Simulation summary

We ran GGA-PBEsol on La3GeSe2 (C2/m) and found that its unit cell volume is 338.0 Å³ and its number of atoms in the cell is 12.
When Hf2Ra3Se7 (I4/mmm) is calculated with r2SCAN+rVV10, the volume of the unit cell is 732.0 Å³ and the number of formula units Z is 2.
We ran r2SCAN+D4 on Ag7Pt5 (Pm) and found that its cell volume is 192.8 Å³ and its number of formula units Z is 1.
When Pb2CrO4 (I4/mmm) is calculated with HISS, the volume of the conventional unit cell (14 atoms) is 183.5 Å³ and the volume per atom is 13.10 Å³.
When GeIn2Sb2Te7 (P3m1) is calculated with r2SCAN+rVV10+SOC, the volume of the unit cell (12 atoms) is 371.7 Å³ and the volume per atom is 30.98 Å³.
When Tl2PtIBr5 (I4mm) is calculated with SevenNet-0 (machine-learned potential), the volume of the conventional unit cell is 615.3 Å³ and the number of formula units Z is 2.
When SnO2 (C2/c) is calculated with rigid-ion Morse (force field), the cell volume V (24 atoms) is 402.9 Å³ and the volume per atom is 16.79 Å³.
We ran r2SCAN+U on HfCoLa2O6 (P21/c) and found that its unit-cell volume is 265.4 Å³, its number of formula units Z is 2 and its volume per atom is 13.27 Å³.